Computed values

Q: What does r²SCAN+rVV10 with HSE06 band edges give for orthorhombic Cu3Sn (100)/monoclinic SnNb2O6 (100) (remark: this method failed a lab check: a barrier's change between two metals on one substrate)?
A: The barrier height ΦBn is 0.70 eV and the barrier height ΦBp is 1.78 eV.

Q: What does r²SCAN+rVV10 with HSE06 band edges give for cubic TiW (110) [bcc (110)]/cubic CuBr (110) (remark: this method failed a lab check: a barrier's change between two metals on one substrate)?
A: The barrier height ΦBn is 1.19 eV and the barrier height ΦBp is 0.99 eV.

Q: What does r²SCAN+rVV10 with HSE06 band edges give for tetragonal TiAl (001)/trigonal Mg3Nb6O11 (01-12) (remark: this method failed a lab check: a barrier's change between two metals on one substrate)?
A: The barrier height ΦBn is 0.41 eV and the barrier height ΦBp is 0.77 eV.

Task: estimate the r²SCAN with HSE06 band edges result for ZrGe2/Ge (001).
Answer: barrier height ΦBn 0.485 eV and barrier height ΦBp 0.167 eV

Task: estimate the r²SCAN with hybrid band edges result for the a-ZnO0.73N0.18–4H-SiC interface (remark: a learned potential made the glass; this method failed a lab check: barrier for electrons).
Answer: conduction band offset (ZnO0.73N0.18 relative to 4H-SiC) -2.315 eV

Q: What does r²SCAN+rVV10 with HSE06 band edges give for cubic Pt (111)/orthorhombic Ca3VN3 (010) (remark: this method failed a lab check: a barrier's change between two metals on one substrate)?
A: The barrier height ΦBn is 1.30 eV and the barrier height ΦBp is 0.610 eV.

Q: What does r²SCAN+rVV10 with HSE06 band edges give for P63/mmc Mg(0001) on P63/mmc LiO(0001) (remark: this method failed a lab check: a barrier's change between two metals on one substrate)?
A: The barrier height ΦBn is 2.55 eV and the barrier height ΦBp is 1.82 eV.

Task: estimate the r²SCAN+rVV10 with HSE06 band edges result for cubic FeNi3 (110)/tetragonal InGaAs2 (112) [zincblende (110)] (remark: this method failed a lab check: a barrier's change between two metals on one substrate).
Answer: barrier height ΦBn -0.02 eV and barrier height ΦBp 0.58 eV

Q: What does r²SCAN+rVV10 with HSE06 band edges give for Fm-3m Al(100) on Fm-3m KCl(100) (remark: this method failed a lab check: a barrier's change between two metals on one substrate)?
A: The barrier height ΦBn is 3.04 eV and the barrier height ΦBp is 3.55 eV.

Q: What does DFT-HSE06 give for NiSi2(111)/Si(111) interface (type B) with interstitial O (1.95×10¹⁴ cm⁻²) (remark: an idealized interface; the same calculation in r2SCAN failed its lab check)?
A: The electron barrier height is 0.84 eV and the valence-band Schottky barrier is 0.31 eV.

Q: What does r²SCAN+rVV10 with HSE06 band edges give for cubic Rh (111)/orthorhombic BaSiO3 (001) (remark: this method failed a lab check: a barrier's change between two metals on one substrate)?
A: The barrier height ΦBn is 3.03 eV and the barrier height ΦBp is 3.43 eV.

Q: What does r²SCAN+rVV10 with HSE06 band edges give for Pm-3m SrMg(100) on P-4m2 Ga2AsP(100) [zincblende (110)] (remark: this method failed a lab check: a barrier's change between two metals on one substrate)?
A: The barrier height ΦBn is 0.95 eV and the barrier height ΦBp is 0.81 eV.